Calculated properties

compound & symmetry & method & remark & net magnetic moment [μB per formula unit] \\
\hline
padmaite (PdBiSe) & - & r2SCAN+rVV10 & - & 0.00 \\
Pt18Fe4CrV & I4/mmm & PBEsol & not the ground state & 21.43 \\
Cu3Co & P4/mmm & LDA & another spin order may be lower & 1.53 \\
Mn2Co3Si & P63/mmc & r²SCAN & - & 12.45 \\
Ru7Ba2O18 & P-1 & r²SCAN & - & 0.00 \\
Al3Pt2U & P6/mmm & rMS-RPBEl & not the ground state & 2.03 \\
FeSi-type MnSi & - & r2SCANh & - & 2.29 \\
Fe2AgAl3 & P4/mmm & PBEsol+SOC & other calculations of this phase find no net moment & 0.77 \\